Q: What does r²SCAN give for Au5Sc6 (space group Immm, No. 71)?
A: The width of hyperbolic range is 0.00 eV and the mean interband ε2 from 800 to 2500 nm is 40.

Task: estimate the r²SCAN result for wurtzite-derived Mg2N3Sb.
Answer: percent change of axes for 1 percent of volume (a) 0.29, percent change of axes for 1 percent of volume (b) 0.33 and percent change of axes for 1 percent of volume (c) 0.39

Task: estimate the r2SCAN+rVV10 result for the (10-13) facet of CdI2-type Se2Sn (terminated by Se over Se, Sn and Se).
Answer: tensile surface stress averaged over directions 0.4 N/m

Task: estimate the r2SCAN with HSE06 band edges result for the Si(001)/Zr2Si interface, with Te segregated at the interface (remark: this method failed its lab check).
Answer: electron barrier 0.34 eV and hole barrier 0.78 eV

Q: What does r²SCAN give for Li2O5Si2 (space group Pbcn, No. 60) (at T = 600 K)?
A: The lattice thermal conductivity is 4.1 W/(m K), the isotopically pure lattice thermal conductivity is 4.1 W/(m K), the lattice thermal conductivity in 100 nm grains is 3.3 W/(m K), the lattice thermal diffusivity is 1.3 mm²/s, the isochoric heat capacity is 3.23 MJ/(m³ K) and the heat capacity weighted anharmonic linewidth percent of frequency is 4.0.

Task: estimate the r²SCAN result for Al3Nb12Sb (space group Pmmm, No. 47).
Answer: mean Bader charge (Nb) 0.14 e, mean Bader charge (Al) -0.15 e and mean Bader charge (Sb) -1.22 e

Task: estimate the r²SCAN result for Ge3PrRh (space group I4mm, No. 107).
Answer: reflectance (450 nm) 53 %, reflectance (550 nm) 55 %, reflectance (633 nm) 60 % and reflectance (650 nm) 61 %

Task: estimate the r2SCAN with HSE06 band edges result for largely disordered Be3Ti on amorphous Al2O3 with 7 O/nm² between them (remark: a learned potential made the glass; doubtful).
Answer: hole barrier 4.608 eV